Simulation summary

Task: estimate the r²SCAN result for NaNiSi2O6 (space group C2/c).
Answer: cell volume V 405.6 Å³, number of atoms in the cell 40 and volume per atom 10.14 Å³

Q: What does r2SCAN+rVV10 give for tetragonal Ca2PdN2 (space group I4/mmm)?
A: The unit cell volume is 157.3 Å³ and the number of formula units Z is 2.

Task: estimate the r2SCAN+U result for monoclinic CoVO3 (space group C2/m).
Answer: unit cell volume (20 atoms) 261.2 Å³ and volume per atom 13.06 Å³

Q: What does r2SCAN+rVV10 give for C15 ScAl2 (space group Fd-3m)?
A: The volume of the unit cell (Z = 8) is 429.4 Å³.

Q: What does MACE-MPA-0 (machine-learned potential) give for GeSi3 (space group P3m1)?
A: The volume of the conventional unit cell is 84.78 Å³ and the number of atoms in the cell is 4.

Task: estimate the revPBE+D3(BJ) result for tetragonal ordered In0.5Ga0.5N (space group P-4m2).
Answer: unit cell volume 53.91 Å³, number of atoms in the cell 4 and volume per atom 13.48 Å³

Q: What does CHGNet 0.3.0 (machine-learned potential) give for monoclinic FeNiO2 (space group C2/m) (remark: doubtful: it relaxed to a cell whose proportions differ from the given one's by over 8%)?
A: The cell volume (Z = 2) is 79.35 Å³.

Q: What does PBEsol give for Nb2MoAl (space group Pm-3m)?
A: The volume of the conventional unit cell is 264.4 Å³ and the number of atoms in the cell is 16.

Q: What does r²SCAN give for LaGaAl (space group P-6m2)?
A: The conventional cell volume is 74.01 Å³ and the number of formula units Z is 1.

Task: estimate the r²SCAN result for orthorhombic Pd4Au5 (space group Immm).
Answer: unit cell volume 293.8 Å³, number of formula units Z 2 and volume per atom 16.32 Å³

Task: estimate the PBEsol result for cubic antiperovskite Ca3NBi.
Answer: cell volume V 114.1 Å³ and number of formula units Z 1

Q: What does r²SCAN give for triclinic Ga3AlO3 (space group P-1)?
A: The cell volume V (Z = 8) is 756.6 Å³.